r2SCAN meta-GGA run on Ga₁₀PdCe₂ (I4/mmm) finished: Ce 5d PDOS at E_F (states/eV/Ce atom) = 0.27, Ce 4f PDOS at E_F (states/eV/Ce atom) = 0.42, Pd 4d PDOS at E_F (states/eV/Pd atom) = 0.095, Ga 4s PDOS at E_F (states/eV/Ga atom) = 0.054, Ga 4p PDOS at E_F (states/eV/Ga atom) = 0.15
r2SCAN meta-GGA run on Bi₉Ba₁₁O₃₀ (P1̄) finished: Ba 5d PDOS at E_F (states/eV/Ba atom) = 0.008, Bi 6s PDOS at E_F (states/eV/Bi atom) = 0.16, Bi 6p PDOS at E_F (states/eV/Bi atom) = 0.020, O 2p PDOS at E_F (states/eV/O atom) = 0.16
r2SCAN meta-GGA run on Y3Pt2Au (Cmmm) finished: Y 4d PDOS at E_F (states/eV/Y atom) = 0.62, Pt 5d PDOS at E_F (states/eV/Pt atom) = 0.22, Au 5d PDOS at E_F (states/eV/Au atom) = 0.10
r2SCAN meta-GGA run on WV₂Ti (P4/mmm) finished: Ti 3d PDOS at E_F (states/eV/Ti atom) = 0.63, V 3d PDOS at E_F (states/eV/V atom) = 0.85, W 5d PDOS at E_F (states/eV/W atom) = 0.42
r2SCAN+rVV10 run on HgSnSe (P3m1) finished: Hg 5d PDOS at E_F (states/eV/Hg atom) = 0.001, Sn 5s PDOS at E_F (states/eV/Sn atom) = 0.058, Sn 5p PDOS at E_F (states/eV/Sn atom) = 0.12, Se 4p PDOS at E_F (states/eV/Se atom) = 0.12
r2SCAN meta-GGA run on MnCrB₄ (Immm) finished: Cr 3d PDOS at E_F (states/eV/Cr atom) = 0.73, Mn 3d PDOS at E_F (states/eV/Mn atom) = 0.46, B 2p PDOS at E_F (states/eV/B atom) = 0.10
r2SCAN meta-GGA run on AlGaAg₂La (P4/nmm) finished: La 5d PDOS at E_F (states/eV/La atom) = 1.15, La 4f PDOS at E_F (states/eV/La atom) = 0.092, Ag 4d PDOS at E_F (states/eV/Ag atom) = 0.087, Ga 4s PDOS at E_F (states/eV/Ga atom) = 0.044, Ga 4p PDOS at E_F (states/eV/Ga atom) = 0.46, Al 3p PDOS at E_F (states/eV/Al atom) = 0.75
r2SCAN meta-GGA run on PaCe₄O₁₀ (I4/mmm) finished: Ce 5d PDOS at E_F (states/eV/Ce atom) = 0.025, Ce 4f PDOS at E_F (states/eV/Ce atom) = 2.16, Pa 6d PDOS at E_F (states/eV/Pa atom) = 0.016, Pa 5f PDOS at E_F (states/eV/Pa atom) = 0.11, O 2p PDOS at E_F (states/eV/O atom) = 0.011
r2SCAN meta-GGA run on Zn₄Fe (I4/m) finished: Fe 3d PDOS at E_F (states/eV/Fe atom) = 0.81, Zn 3d PDOS at E_F (states/eV/Zn atom) = 0.010
r2SCAN meta-GGA run on Bi₃Pd₁₂V (P4/mmm) finished: V 3d PDOS at E_F (states/eV/V atom) = 1.22, Pd 4d PDOS at E_F (states/eV/Pd atom) = 0.34, Bi 6s PDOS at E_F (states/eV/Bi atom) = 0.038, Bi 6p PDOS at E_F (states/eV/Bi atom) = 0.69
r2SCAN meta-GGA run on Pt₂Ni₂Co₃ (C2/m) finished: Co 3d PDOS at E_F (states/eV/Co atom) = 0.91, Ni 3d PDOS at E_F (states/eV/Ni atom) = 0.94, Pt 5d PDOS at E_F (states/eV/Pt atom) = 0.33
r2SCAN+rVV10 run on La2YP3 (I4/mmm) finished: La 5d PDOS at E_F (states/eV/La atom) = 0.027, La 4f PDOS at E_F (states/eV/La atom) = 0.010, Y 4d PDOS at E_F (states/eV/Y atom) = 0.020, P 3p PDOS at E_F (states/eV/P atom) = 0.042
r2SCAN+rVV10 run on Y₆GeTe₅ (C2/m) finished: Y 4d PDOS at E_F (states/eV/Y atom) = 0.78, Ge 4s PDOS at E_F (states/eV/Ge atom) = 0.004, Ge 4p PDOS at E_F (states/eV/Ge atom) = 0.058, Te 5s PDOS at E_F (states/eV/Te atom) = 0.005, Te 5p PDOS at E_F (states/eV/Te atom) = 0.069
r2SCAN meta-GGA run on antiperovskite Pt₃SrP finished: Sr 4d PDOS at E_F (states/eV/Sr atom) = 0.11, Pt 5d PDOS at E_F (states/eV/Pt atom) = 0.42, P 3p PDOS at E_F (states/eV/P atom) = 0.53
r2SCAN+rVV10 run on Bi₂Pb₂KRb (Imm2) finished: Pb 6s PDOS at E_F (states/eV/Pb atom) = 0.027, Pb 6p PDOS at E_F (states/eV/Pb atom) = 0.26, Bi 6s PDOS at E_F (states/eV/Bi atom) = 0.020, Bi 6p PDOS at E_F (states/eV/Bi atom) = 0.25
r2SCAN meta-GGA run on Sn₂IrNi (P3̄m1) finished: Ni 3d PDOS at E_F (states/eV/Ni atom) = 0.41, Ir 5d PDOS at E_F (states/eV/Ir atom) = 0.44, Sn 5s PDOS at E_F (states/eV/Sn atom) = 0.053, Sn 5p PDOS at E_F (states/eV/Sn atom) = 0.31
r2SCAN+rVV10 run on LaSbOTe₂ (P4/nmm) finished: Te 5p PDOS at E_F (states/eV/Te atom) = 0.018
r2SCAN meta-GGA run on Ir₂Rh₃ (P2₁/m) finished: Rh 4d PDOS at E_F (states/eV/Rh atom) = 1.12, Ir 5d PDOS at E_F (states/eV/Ir atom) = 0.93
r2SCAN+rVV10 run on Bi₂Au₂Ba (I4/mmm) finished: Ba 5d PDOS at E_F (states/eV/Ba atom) = 0.37, Au 5d PDOS at E_F (states/eV/Au atom) = 0.12, Bi 6s PDOS at E_F (states/eV/Bi atom) = 0.047, Bi 6p PDOS at E_F (states/eV/Bi atom) = 0.72
r2SCAN+rVV10 run on half-Heusler BiPdYb finished: Yb 5d PDOS at E_F (states/eV/Yb atom) = 0.41, Yb 4f PDOS at E_F (states/eV/Yb atom) = 4.85, Pd 4d PDOS at E_F (states/eV/Pd atom) = 0.29, Bi 6s PDOS at E_F (states/eV/Bi atom) = 0.014, Bi 6p PDOS at E_F (states/eV/Bi atom) = 0.56
r2SCAN+rVV10 run on AuPt₂Ba₆ (P3̄1m) finished: Ba 5d PDOS at E_F (states/eV/Ba atom) = 0.62, Pt 5d PDOS at E_F (states/eV/Pt atom) = 0.046, Au 5d PDOS at E_F (states/eV/Au atom) = 0.016
r2SCAN meta-GGA run on YFe2Co9 (P4/mbm) finished: Y 4d PDOS at E_F (states/eV/Y atom) = 0.46, Fe 3d PDOS at E_F (states/eV/Fe atom) = 0.67, Co 3d PDOS at E_F (states/eV/Co atom) = 0.88
r2SCAN meta-GGA run on Zr4ZnAl (I422) finished: Zr 4d PDOS at E_F (states/eV/Zr atom) = 0.78, Zn 3d PDOS at E_F (states/eV/Zn atom) = 0.013, Al 3p PDOS at E_F (states/eV/Al atom) = 0.26
r2SCAN+rVV10 run on CoN₂Se₂ (C2/m) finished: Co 3d PDOS at E_F (states/eV/Co atom) = 1.00, N 2p PDOS at E_F (states/eV/N atom) = 0.003, Se 4p PDOS at E_F (states/eV/Se atom) = 0.48